| compound | symmetry | theory | result |
|---|---|---|---|
| D024 ZrPt3 | P63/mmc, No. 194 | r²SCAN | shear modulus μ 108 GPa; Young's modulus 283 GPa; ν 0.30; density 17.2 g/cc; bulk modulus (K) 241 GPa; universal anisotropic index 0.07 |
| Rh3PdGe2 | Pmc21, No. 26 | r²SCAN | elastic stiffness C11 297 GPa; elastic stiffness C12 186 GPa; elastic stiffness C13 167 GPa; elastic stiffness C22 318 GPa; elastic stiffness C23 172 GPa; elastic stiffness C33 195 GPa |
| Y2ScH3O3 | Imm2, No. 44 | r²SCAN | volume per atom 11.4 Å³ per atom |
| Hf2PdAg3 | P4mm, No. 99 | r²SCAN | total DOS at the Fermi energy calculated with SOC 0.27 per eV per atom |